Calculations on tetragonal LaNiCuGe2 (P4/nmm) with r²SCAN yield an energy above the convex hull of 0.0 meV per atom, a cohesive energy of 4.71 eV/atom, a density of states at the Fermi level of 0.40 per eV per atom, a bare electronic specific heat coefficient γ of 4.70 mJ/(mol K²) and a volumetric mass density of 7.70 g/cm^3.
Calculations on monoclinic Ba3Th2NpN6 (C2/m) with r²SCAN yield an energy above the convex hull of 26 meV per atom, a cohesive energy of 5.60 eV/atom, a density of states at the Fermi level of 0.23 per eV per atom, a bare electronic specific heat coefficient γ of 6.6 mJ/(mol K²), a volumetric mass density of 8.73 g/cm^3 and an energy of formation including the spin-orbit interaction of -1.360 eV/atom.
With r²SCAN+rVV10, we obtain for orthorhombic Ba2ScP2 (Ibam) an energy above the convex hull of 33 meV per atom, a cohesive energy of 4.44 eV/atom, a density of states at the Fermi level of 0.69 per eV per atom, a bare electronic specific heat coefficient γ of 8.20 mJ/(mol K²) and a volumetric mass density of 4.21 g/cm^3.
With r²SCAN, we obtain for orthorhombic HfAuSi (Cmcm) an energy above the convex hull of 72 meV per atom, a cohesive energy of 5.35 eV/atom, a density of states at the Fermi level of 0.36 per eV per atom, a bare electronic specific heat coefficient γ of 2.58 mJ/(mol K²), a volumetric mass density of 13.06 g/cm^3 and an energy of formation including the spin-orbit interaction of -0.549 eV/atom.
With r²SCAN, we obtain for orthorhombic Sc3GaB4 (Pmmm) an energy above the convex hull of 65 meV per atom, a cohesive energy of 5.74 eV/atom, a density of states at the Fermi level of 0.28 per eV per atom, a bare electronic specific heat coefficient γ of 5.20 mJ/(mol K²) and a volumetric mass density of 4.27 g/cm^3.
With r²SCAN+U, we obtain for rhombohedral PtCrO2 (R-3m) an energy above the convex hull of 0.0 meV per atom, a density of states at the Fermi level of 0.10 per eV per atom, a bare electronic specific heat coefficient γ of 0.96 mJ/(mol K²), a volumetric mass density of 10.38 g/cm^3 and an energy of formation including the spin-orbit interaction of -1.647 eV/atom.
Calculations on monoclinic Pd2AgAl8 (C2/m) with r²SCAN yield an energy above the convex hull of 54 meV per atom, a cohesive energy of 3.94 eV/atom, a density of states at the Fermi level of 0.20 per eV per atom, a bare electronic specific heat coefficient γ of 5.2 mJ/(mol K²) and a volumetric mass density of 5.06 g/cm^3.
With r²SCAN, we obtain for orthorhombic ordered Ga0.1875Al0.8125 (Amm2) an energy above the convex hull of 40 meV per atom, a cohesive energy of 3.41 eV/atom, a density of states at the Fermi level of 0.38 per eV per atom, a bare electronic specific heat coefficient γ of 0.90 mJ/(mol K²) and a volumetric mass density of 3.61 g/cm^3.